According to r²SCAN, HfCa₆O₈ (Fm-3m) has an ε_∞ of 3.39, a vibrational part of the static dielectric constant of 9.04, a refr. index of 1.84, a double refraction of 0.000, an electronic zero-frequency reflectivity R(0) of 0.088 and an electronic polarizability of 22.9 Å³ per formula unit.
According to r2SCANh, AlInZnO₄ (Cmcm) has an ε_∞ of 3.52, a lowest zone-centre optical mode frequency of 81 1/cm and a highest optical phonon frequency for q → 0 including the nonanalytic term of 877 1/cm.
At the HSE06 level, TiIn₂F₆ (P-3m1) shows an ε_∞ of 3.49, a refr. index of 1.87, a double refraction of 0.091, an electronic zero-frequency reflectivity R(0) of 0.092 and an electronic polarizability of 15.7 Å³ per formula unit.
According to r²SCAN, CdSb₂O₆ (P-31m) has an ε_∞ of 3.83, a vibrational part of the static dielectric constant of 6.27, a refr. index of 1.96, a double refraction of 0.152, an electronic zero-frequency reflectivity R(0) of 0.105 and an electronic polarizability of 13.4 Å³ per formula unit.
At the r²SCAN level, Na₂SrMgP₂O₈ (C2/c) shows an ε_∞ of 2.62, a vibrational part of the static dielectric constant of 6.59, a refr. index of 1.62, a double refraction of 0.008, an electronic zero-frequency reflectivity R(0) of 0.056 and an electronic polarizability of 13.5 Å³ per formula unit.
At the HSE06 level, Li₃VO₄·6H₂O (R3) shows an ε_∞ of 2.39, a refr. index of 1.54, a double refraction of 0.003, an electronic zero-frequency reflectivity R(0) of 0.046 and an electronic polarizability of 17.3 Å³ per formula unit.
According to r2SCAN and PBEsol+U, Cr₃GaMn₂S₈ (R-3m) has an ε_∞ of 8.78, a vibrational part of the static dielectric constant of 3.70, a refr. index of 2.96, a double refraction of 0.088, an electronic zero-frequency reflectivity R(0) of 0.245 and an electronic polarizability of 44.9 Å³ per formula unit.
At the r2SCAN+rVV10 and HSE06 level, CsCuUSe3 (Cmcm) shows an ε_∞ of 5.88, a vibrational part of the static dielectric constant of 4.69, a refr. index of 2.43, a double refraction of 0.518, an electronic zero-frequency reflectivity R(0) of 0.173 and an electronic polarizability of 25.7 Å³ per formula unit.
Measurements on Sc2O3 (Ia-3) find an electronic permittivity of 3.96 (square of refractive index). Measurements on Sc2O3 (phase not stated) find a refractive index of 1.994 (at 589 nm, only one index listed). At the r²SCAN level, Sc2O3 (R-3c) shows an ε_∞ of 4.39, a vibrational part of the static dielectric constant of 14.6, a refr. index of 2.10, a double refraction of 0.073, an electronic zero-frequency reflectivity R(0) of 0.125 and an electronic polarizability of 7.39 Å³ per formula unit.
At the r2SCAN and r2SCAN+rVV10 level, SmSI (R-3m) shows an ε_∞ of 4.90, a vibrational part of the static dielectric constant of 4.14, a refr. index of 2.21, a double refraction of 0.164, an electronic zero-frequency reflectivity R(0) of 0.143 and an electronic polarizability of 13.2 Å³ per formula unit.
At the HSE06 level, Ba3Ti2VO8 (P-3m1) shows an ε_∞ of 4.04, a refr. index of 2.01, a double refraction of 0.066, an electronic zero-frequency reflectivity R(0) of 0.113 and an electronic polarizability of 26.2 Å³ per formula unit.
At the HSE06 level, BaGeB₂Se₆ (P1) shows an ε_∞ of 6.52, a refr. index of 2.55, a double refraction of 0.158, an electronic zero-frequency reflectivity R(0) of 0.191 and an electronic polarizability of 36.1 Å³ per formula unit.
At the r2SCAN and r2SCAN+rVV10 level, CuYTe₂ (P3m1) shows an ε_∞ of 10.8, a vibrational part of the static dielectric constant of 5.80, a refr. index of 3.28, a double refraction of 0.028, an electronic zero-frequency reflectivity R(0) of 0.284 and an electronic polarizability of 20.3 Å³ per formula unit.
According to r²SCAN, Sn₂Be₂AsP₃ (C2) has an ε_∞ of 10.2, a vibrational part of the static dielectric constant of 1.92, a refr. index of 3.20, a double refraction of 0.114, an electronic zero-frequency reflectivity R(0) of 0.274 and an electronic polarizability of 29.5 Å³ per formula unit.
According to r2SCAN and r2SCAN+rVV10, MgGa2Te2Se2 (P1) has an ε_∞ of 6.88, a vibrational part of the static dielectric constant of 2.77, a refr. index of 2.62, a double refraction of 0.123, an electronic zero-frequency reflectivity R(0) of 0.201 and an electronic polarizability of 31.5 Å³ per formula unit.
Measurements on Bi2Te4O11 (chekhovichite, P21) find a refractive index of 2.5 (at 589 nm, middle principal value). According to HSE06, monoclinic Bi₂Te₄O₁₁ has an ε_∞ of 4.73, a refr. index of 2.17, a double refraction of 0.066, an electronic zero-frequency reflectivity R(0) of 0.137 and an electronic polarizability of 35.2 Å³ per formula unit.
At the HSE06 level, SrCoP₂O₈ (C2/m) shows an ε_∞ of 4.21, a refr. index of 2.05, a double refraction of 0.356, an electronic zero-frequency reflectivity R(0) of 0.119 and an electronic polarizability of 17.6 Å³ per formula unit.
At the HSE06 level, Ba4As2O (I4mm) shows an ε_∞ of 7.30, a refr. index of 2.70, a double refraction of 0.050, an electronic zero-frequency reflectivity R(0) of 0.211 and an electronic polarizability of 36.8 Å³ per formula unit.
According to HSE06, CuF₃ (Im-3) has an ε_∞ of 4.15, a refr. index of 2.04, a double refraction of 0.000, an electronic zero-frequency reflectivity R(0) of 0.116 and an electronic polarizability of 5.70 Å³ per formula unit.
When Cu2O (Pn-3m) is measured, the electronic permittivity is 6.25 and the refractive index is 2.85 (cuprite, at 671 nm). According to HSE06, Cu₂O (Pn-3m) has an ε_∞ of 6.40, a refr. index of 2.53, a double refraction of 0.000, an electronic zero-frequency reflectivity R(0) of 0.188 and an electronic polarizability of 5.87 Å³ per formula unit.
At the HSE06 level, PdSb₂F₁₂ (P-1) shows an ε_∞ of 2.28, a refr. index of 1.51, a double refraction of 0.072, an electronic zero-frequency reflectivity R(0) of 0.041 and an electronic polarizability of 14.6 Å³ per formula unit.
According to HSE06, GaCrB₂O₆ (R-3) has an ε_∞ of 3.70, a refr. index of 1.92, a double refraction of 0.101, an electronic zero-frequency reflectivity R(0) of 0.100 and an electronic polarizability of 9.75 Å³ per formula unit.
According to HSE06, CaZn2P2 (P-3m1) has an ε_∞ of 8.97, a refr. index of 3.00, a double refraction of 0.038, an electronic zero-frequency reflectivity R(0) of 0.249 and an electronic polarizability of 16.5 Å³ per formula unit.
According to r²SCAN, ZnLiP (F-43m) has an ε_∞ of 8.75, a vibrational part of the static dielectric constant of 5.41, a refr. index of 2.96, a double refraction of 0.000, an electronic zero-frequency reflectivity R(0) of 0.245 and an electronic polarizability of 7.99 Å³ per formula unit.